## intermetallic Ca8Ga2Sn [C2/m]
DFT (r2SCAN) results
energy above hull (E_hull): 30 meV atom⁻¹
E_coh: 2.74 eV/atom
total density of states (TDOS) at EF: 0.40 per eV per atom
bare electronic specific heat coefficient γ: 10.3 mJ/(mol K²)
density: 2.77 g cm⁻³
formation energy per atom including spin-orbit coupling: -0.413 eV/atom

## intermetallic Pd12Sn3Bi [P4/mmm]
DFT (r2SCAN) results
energy above hull (E_hull): 1 meV atom⁻¹
E_coh: 4.26 eV/atom
total density of states (TDOS) at EF: 0.22 per eV per atom
bare electronic specific heat coefficient γ: 8.3 mJ/(mol K²)
density: 11.72 g cm⁻³
formation energy per atom including spin-orbit coupling: -0.416 eV/atom

## intermetallic Y2TaPt9 [P4/mmm]
DFT (r2SCAN) results
energy above hull (E_hull): 0.0 meV atom⁻¹
E_coh: 6.59 eV/atom
total density of states (TDOS) at EF: 0.30 per eV per atom
bare electronic specific heat coefficient γ: 8.5 mJ/(mol K²)
density: 17.57 g cm⁻³
formation energy per atom including spin-orbit coupling: -0.945 eV/atom

## La6PtAs2Se3 [C2/m]
r²SCAN+rVV10 results
energy above hull (E_hull): 41 meV atom⁻¹
E_coh: 5.76 eV/atom
total density of states (TDOS) at EF: 0.55 per eV per atom
bare electronic specific heat coefficient γ: 15.5 mJ/(mol K²)
density: 6.85 g cm⁻³
formation energy per atom including spin-orbit coupling: -1.950 eV/atom

## intermetallic BaRh2Bi2 [I4/mmm]
r²SCAN+rVV10 results
energy above hull (E_hull): 68 meV atom⁻¹
E_coh: 4.26 eV/atom
total density of states (TDOS) at EF: 0.99 per eV per atom
bare electronic specific heat coefficient γ: 11.65 mJ/(mol K²)
density: 9.68 g cm⁻³
formation energy per atom including spin-orbit coupling: -0.428 eV/atom

## intermetallic Ti4RuPd [P4/mmm]
DFT (r2SCAN) results
energy above hull (E_hull): 6 meV atom⁻¹
E_coh: 5.36 eV/atom
total density of states (TDOS) at EF: 0.66 per eV per atom
bare electronic specific heat coefficient γ: 9.30 mJ/(mol K²)
density: 7.13 g cm⁻³

## intermetallic AgAu4Zn2 [I4/mmm]
DFT (r2SCAN) results
energy above hull (E_hull): 61 meV atom⁻¹
E_coh: 2.89 eV/atom
total density of states (TDOS) at EF: 0.30 per eV per atom
bare electronic specific heat coefficient γ: 4.90 mJ/(mol K²)
density: 13.68 g cm⁻³
formation energy per atom including spin-orbit coupling: -0.114 eV/atom

## TiMoSi4 [C2/m]
DFT (r2SCAN) results
energy above hull (E_hull): 99 meV atom⁻¹
E_coh: 5.24 eV/atom
total density of states (TDOS) at EF: 0.30 per eV per atom
bare electronic specific heat coefficient γ: 4.20 mJ/(mol K²)
density: 5.18 g cm⁻³

## HfAgZn [P-6m2]
DFT (r2SCAN) results
energy above hull (E_hull): 91 meV atom⁻¹
E_coh: 3.66 eV/atom
total density of states (TDOS) at EF: 0.53 per eV per atom
bare electronic specific heat coefficient γ: 3.78 mJ/(mol K²)
density: 11.17 g cm⁻³
formation energy per atom including spin-orbit coupling: -0.088 eV/atom

## Ba2Zn6Ga3 [P-62m]
DFT (r2SCAN) results
energy above hull (E_hull): 102 meV atom⁻¹
E_coh: 2.21 eV/atom
total density of states (TDOS) at EF: 0.45 per eV per atom
bare electronic specific heat coefficient γ: 11.7 mJ/(mol K²)
density: 6.03 g cm⁻³

## intermetallic FePd9Cu2 [P4/mmm]
DFT (r2SCAN) results
energy above hull (E_hull): 25 meV atom⁻¹
E_coh: 4.20 eV/atom
total density of states (TDOS) at EF: 0.91 per eV per atom
bare electronic specific heat coefficient γ: 25.7 mJ/(mol K²)
density: 11.09 g cm⁻³

## yttrium cobalt tin carbide (Y2Co2SnC) [Immm]
DFT (r2SCAN) results
energy above hull (E_hull): 120 meV atom⁻¹
E_coh: 5.15 eV/atom
total density of states (TDOS) at EF: 0.62 per eV per atom
bare electronic specific heat coefficient γ: 8.76 mJ/(mol K²)
density: 6.52 g cm⁻³
formation energy per atom including spin-orbit coupling: -0.389 eV/atom